DFT results

1. tetragonal PaRhSi3 [I4mm]: r2SCAN maximum local magnetic moment 0.50 μ_B, volume magnetization μ_0M 0.08 T, unsigned degree of spin polarisation at E_F 30 %, magnetic energy difference ΔE = E_other − E_FM (lowest-energy other order) 13 meV per magnetic atom
2. α-CoSO4: r2SCAN+U maximum local magnetic moment 2.62 μ_B, volume magnetization μ_0M 0.00 T, magnetic energy difference ΔE = E_other − E_FM (lowest-energy other order) -7.1 meV per magnetic atom [experiment: ordered moment 3.3 μB (α, for Co, 4.2 K)]
3. triclinic Cs3NiO2(O2)2 [P-1]: r2SCAN+U (remark: the magnetic order is undecided) maximum local magnetic moment 0.80 μ_B, volume magnetization μ_0M 0.15 T, magnetic energy difference ΔE = E_other − E_FM (lowest-energy other order) 0.0 meV per magnetic atom
4. tetragonal Mn2CoH4Cl [I4mm]: r2SCAN+rVV10 maximum local magnetic moment 3.68 μ_B, volume magnetization μ_0M 0.00 T, magnetic energy difference ΔE = E_other − E_FM (lowest-energy other order) -8.5 meV per magnetic atom
5. rhombohedral Lu2Rh14In3 [R-3m]: r2SCAN maximum local magnetic moment 0.63 μ_B, volume magnetization μ_0M 0.19 T, unsigned degree of spin polarisation at E_F 13 %, magnetic energy difference ΔE = E_other − E_FM (lowest-energy other order) 3 meV per magnetic atom
6. HgVCl3 [Cmcm]: r2SCAN+U+rVV10 maximum local magnetic moment 1.75 μ_B, volume magnetization μ_0M 0.00 T, magnetic energy difference ΔE = E_other − E_FM (lowest-energy other order) -12 meV per magnetic atom
7. monoclinic NiB2O4 [C2/c]: PBE+U maximum local magnetic moment 1.73 μ_B, volume magnetization μ_0M 0.00 T, magnetic energy difference ΔE = E_other − E_FM (lowest-energy other order) -5 meV per magnetic atom
8. rhombohedral BiFeO3 [R3c]: r2SCAN+U maximum local magnetic moment 3.89 μ_B, volume magnetization μ_0M 0.00 T, magnetic energy difference ΔE = E_other − E_FM (lowest-energy other order) -210 meV per magnetic atom [experiment: ordered moment 3.75 μB (R3c, for Fe); BiFeO3 (R3c): saturation magnetisation 0.0013 T (298 K, approximate, epitaxial film of an antiferromagnet)]
9. tetragonal Co8Si [I4/mmm]: r2SCAN maximum local magnetic moment 1.86 μ_B, volume magnetization μ_0M 1.66 T, unsigned degree of spin polarisation at E_F 53 %, magnetic energy difference ΔE = E_other − E_FM (lowest-energy other order) 131 meV per magnetic atom
10. triclinic TlMnCl4 [P-1]: r2SCAN maximum local magnetic moment 3.62 μ_B, volume magnetization μ_0M 0.29 T
11. tetragonal LaCu2O4 [I4_1/a]: PBEsol (remark: the magnetic order is undecided) maximum local magnetic moment 0.32 μ_B, volume magnetization μ_0M 0.00 T, unsigned degree of spin polarisation at E_F 0.0 %, magnetic energy difference ΔE = E_other − E_FM (lowest-energy other order) -2 meV per magnetic atom
12. orthorhombic BeCrVO4 [Pnma]: r2SCAN maximum local magnetic moment 2.43 μ_B, volume magnetization μ_0M 0.00 T, magnetic energy difference ΔE = E_other − E_FM (lowest-energy other order) -11 meV per magnetic atom